DFT results

r2SCAN meta-GGA run on ZrTiAuN (space group Cmcm) finished: average Bader volume of Zr = 13.2 Å^3, average Bader volume of Ti = 10.1 Å^3, average Bader volume of Au = 23.1 Å^3, average Bader volume of N = 12.0 Å^3
r2SCAN+U run on Ag3UI2F6 (space group C2/m) finished: average Bader volume of Ag = 23.5 Å^3, average Bader volume of U = 15.6 Å^3, average Bader volume of I = 41.3 Å^3, average Bader volume of F = 16.3 Å^3
r2SCAN meta-GGA run on Mo₄WMg₅Sr₁₀O₃₀ (space group P-1) finished: average Bader volume of Sr = 15.8 Å^3, average Bader volume of Mg = 4.4 Å^3, average Bader volume of W = 8.3 Å^3, average Bader volume of Mo = 8.2 Å^3, average Bader volume of O = 13.2 Å^3
r2SCAN meta-GGA run on Ru₂Pu₂CP₂ (space group C2/m) finished: average Bader volume of Pu = 19.7 Å^3, average Bader volume of Ru = 15.7 Å^3, average Bader volume of C = 11.2 Å^3, average Bader volume of P = 18.0 Å^3
r2SCAN meta-GGA run on W₂Y₅C₇ (space group Cmmm) finished: average Bader volume of Y = 14.2 Å^3, average Bader volume of W = 17.9 Å^3, average Bader volume of C = 13.9 Å^3
r2SCAN meta-GGA run on Hf₄SbAs₂P (space group P-6m2) finished: average Bader volume of Hf = 14.4 Å^3, average Bader volume of Sb = 30.4 Å^3, average Bader volume of As = 24.8 Å^3, average Bader volume of P = 24.6 Å^3
r2SCAN+rVV10 run on Tl2HfBr4F2 (space group C2/m) finished: average Bader volume of Tl = 30.4 Å^3, average Bader volume of Hf = 11.5 Å^3, average Bader volume of Br = 33.4 Å^3, average Bader volume of F = 16.4 Å^3
r2SCAN meta-GGA run on Zn₉Cu₄Ba (space group I4/mcm) finished: average Bader volume of Ba = 24.8 Å^3, average Bader volume of Cu = 14.8 Å^3, average Bader volume of Zn = 14.7 Å^3